Calculations on wolframite-type nickel molybdate (biaxial ε_∥ = -3%, (001) plane) with HSE06 (remark: not the ground state) yield a softest optical mode frequency at q = 0 (negative if unstable) of 98.38 cm^-1.

Calculations on ScHf2Pt9 in P4/mmm with r2SCAN yield a mean atomic volume of 16.0 Å^3/atom.

Calculations on CdFeCr₄S₈ in F4̄3m with r2SCAN yield a Fe–S nearest-neighbor distance of 2.35 Å, a Cr–S nearest-neighbor distance of 2.40 Å and a Cd–S nearest-neighbor distance of 2.46 Å.

With PBEsol, we obtain for ordered AgAl₀.₅Ga₀.₅S₂ in I4̄ (1:1 superlattice) an average electron effective mass of 0.18 mₑ.

With r2SCAN, we obtain for ScTi2N3 in I4/mmm a volumetric mass density of 5.00 g/cm^3, an E_hull (compound itself excluded from the hull) of 26 meV/atom and a density of states at the Fermi level of 0.35 per eV per atom.

Calculations on AgCuGa₂Se₄ in I4̄ with HSE06 yield a net spin moment of 0.00 μB/atom.

With r2SCAN, we obtain for NiGeP₃ in Cc a nickel electric field gradient (V_zz) of 1.98 ×10²¹ V/m², an asymmetry parameter η of the Ni EFG tensor of 0.58, an absolute value of eQV_zz/h at the nickel nucleus of 7.78 MHz, a highest Ni NQR frequency of 4.10 MHz, a germanium electric field gradient (V_zz) of 6.78 ×10²¹ V/m² and an asymmetry parameter η of the Ge EFG tensor of 0.23.

With r2SCAN, we obtain for ordered AlSb₀.₄As₀.₆ in Cm a mean atomic volume of 25.3 Å^3/atom.